First-principles data

compound	symmetry	system	method	remark	result
NNiSbSr2	P4/mmm	-	r2SCAN meta-GGA	-	elastic constant C11 106 GPa; elastic constant C12 31.6 GPa; elastic constant C13 28.9 GPa; elastic constant C33 241 GPa; elastic constant C44 30.9 GPa; elastic constant C66 33.2 GPa
CdInNiPd	F-43m	-	HSEsol	-	atomic volume 15.6 A^3/atom
HfPt2S2Se4	C2/m	-	HSE06+D3(BJ)	-	formation energy from the elements -0.86 eV atom⁻¹
NaScP2S6	Fdd2	Bi substituting for S (site 2 of 3), 1 in 24	SOGGA	doubtful: it includes the strain energy of another functional's geometry	substitutional energy 2.65 eV